DFT results

According to r2SCAN, Cs8Zr4Ti10TaSiAsO35 (P1) has a unit cell volume (Z = 1) of 1071 Å³.
According to r2SCAN, Sr2CaTl2As4 (C2/m) has a unit cell volume (18 atoms) of 501.3 Å³.